* monoclinic RbRh(SO4)2 [No. 12]: r²SCAN calculated VBM–CBM gap 1.83 eV
* Ta2O3(SeO3)2 [P21/c]: r²SCAN modulus of rigidity (G) 36.6 GPa, E-modulus 92.4 GPa, Poisson's ratio σ 0.26, density 5.85 g/cm³, bulk modulus under hydrostatic loading 65.0 GPa, A^U 0.44
* cubic Cu3NiAl8 intermetallic [No. 221]: GGA-PBEsol minimum optical phonon frequency ω_min at the Γ point (imaginary modes negative) 158.8 cm⁻¹
* orthorhombic TaCrNi intermetallic [No. 38]: r²SCAN plasma frequency 2.24 eV, RMS Fermi velocity 1.64 ×10⁵ m/s, ρ0λ product 17.7 ×10⁻¹⁶ Ω m², ħω_p,min 2.05 eV, maximum plasma frequency 2.38 eV, ρ × λ (best axis) 16.6 ×10⁻¹⁶ Ω m²
* tetragonal In2AlSb3 (indium aluminum antimonide) [No. 119], temperature: 300: Boltzmann equation in PET-MAD, on a structure that the potential relaxed and DFT didn't relative coherence contribution to the lattice thermal conductivity at 300 K (BTE, machine-learned potential) 0.44 %, proportion of heat-carrying phonon scattering due to 4-phonon interactions at 300 K (Peierls-Boltzmann equation, machine-learning force field) 20.6 %, cutoff MFP giving half of the total lattice thermal conductivity at 300 K by the BTE with a machine-learned force field 289.5 nm, phonon thermal conductivity along a at 300 K from the BTE with MLIP force constants 12.26 W/m·K, lattice thermal conductivity along the b axis at 300 K from the Boltzmann transport equation with a machine-learning potential 12.26 W/m·K, c-axis lattice thermal conductivity at 300 K from the Boltzmann transport equation with a machine-learned potential 8.66 W/m·K
* Sr7Hf(BO3)6 [R-3], Hf 4f7/2 core level: HSE electron binding energy with the valence band edge Ev taken as zero 14.21 eV
* tetragonal HfTiNbPd intermetallic [No. 99]: r²SCAN DOS(EF) (with SOC) 0.80 per eV per atom
* tetragonal CaScZrIr2 intermetallic [No. 119]: r²SCAN average Ca Bader charge 1.41 e, average Sc Bader charge 1.48 e, average Zr Bader charge 1.42 e, average Ir Bader charge -2.15 e